AlHf₅Rh₄ [P4/mmm, #123]; r2SCAN; volume of the conventional unit cell 173.7 Å³; number of atoms in the cell 10; volume per atom 17.37 Å³
TiNi6Ge [P4/mmm]; r²SCAN+rVV10; volume of the conventional unit cell (8 atoms) 88.74 Å³
CdPd [Pm3̄m, #221]; AM05; volume of the conventional unit cell (2 atoms) 33.03 Å³
N₂O₂Pt [R3̄m, #166]; r²SCAN+D3(BJ); volume of the conventional unit cell (hexagonal axes) 201.7 Å³; number of atoms in the cell 15
Na₅Cm₄Si₄O₁₇ [I4̄, #82]; r2SCAN; volume of the conventional unit cell (60 atoms) 762.6 Å³
NaCl-type scandium monocarbide; r2SCAN; volume of the conventional unit cell (8 atoms) 102.4 Å³
Se₇TaTeV [P1, #1]; PBE; volume of the conventional unit cell (Z = 1) 233.3 Å³
rock salt cesium fluoride; PBEsol; volume of the conventional unit cell 211.4 Å³; number of atoms in the cell 8
anatase hafnium oxide; vdW-DF-cx; volume of the conventional unit cell 167.8 Å³; number of atoms in the cell 12
BiMn₂Sb [Amm2, #38]; PBE; volume of the conventional unit cell 163.8 Å³; number of atoms in the cell 8
PtSiSr [F4̄3m, #216]; r2SCAN; volume of the conventional unit cell 288.8 Å³; number of atoms in the cell 12
bismuth oxide [P3̄m1, #164]; RPBE; volume of the conventional unit cell (Z = 1) 80.88 Å³